DFT results

K3Mn5Al3SbO18 [P1] was studied in HSE, where its calculated bandgap equals 2.14 eV.

Within r²SCAN, Na3HF2 [Immm] (-0.8% uniaxial strain along [001]) is found to have a calculated bandgap of 5.22 eV.